Computed values

Within DFT-HSE06, Cu in an interstitial position paired with S at the O position (Cu_{i}–S_{O}) in low quartz (silicon dioxide) is found to have a total magnetic moment in charge state +1 of 0 μB. Hf3Fe2Pd in P4/mmm was studied in DFT-r2SCAN, where its logarithmic derivative of the magnetic moment with respect to volume equals 2.31 and its hydrostatic bulk modulus equals 152 GPa. BaAuSnTe3 in P2_1/m was studied in r2SCAN+rVV10, where its DOS at E_F with SOC equals 0.36 per eV per atom. MoCrRh6 in P4/mmm was studied in DFT-r2SCAN, where its calculated energy band gap equals 0.00 eV. Within DFT-r2SCAN, YFeSi in P-62m is found to have a V/N of 18.3 Å3/atom. Co3RuAl4 in P4/mmm was studied in DFT-r2SCAN, where its bulk elastic modulus equals 182 GPa. Within DFT-HSE06, Cs2CoBr4 in P2_1/m is found to have a calculated energy band gap of 4.24 eV. Within SCAN+rVV10, the (110) surface of Gd2Ge2O7 in C2/m (16.6 Å film) is found to have a magnetic moment per atom of 1.27 Bohr magnetons per atom. The P 2p3/2 core level of Zn2PN3 in Cmc21 was studied in DFT-HSE06, where its binding energy with respect to the top of the valence band equals 130.76 eV. Li on Hg's site in MgHg2S3 in Cmc21 was studied in DFT-HSE06, where its (+/−) CTL above the VBM equals 0.31 eV and its (+/−) CTL below the CBM equals 1.45 eV. Mobile holes (h⁺) in AuGaSe2 in P4_2/m was studied in HSE06 with spin–orbit coupling, where its Seebeck coefficient at 900 K and a carrier concentration of 1e+18 cm⁻³ equals 667 μV K⁻¹, its Seebeck coefficient at 900 K and a carrier concentration of 1e+19 cm⁻³ equals 469 μV K⁻¹, its Seebeck coefficient at 900 K and a carrier concentration of 1e+20 cm⁻³ equals 275 μV K⁻¹ and its Seebeck coefficient at 900 K and a carrier concentration of 1e+21 cm⁻³ equals 109 μV K⁻¹. Within DFT-HSE06, AgAuSe2 in C2/m is found to have a calculated energy band gap of 0.00 eV.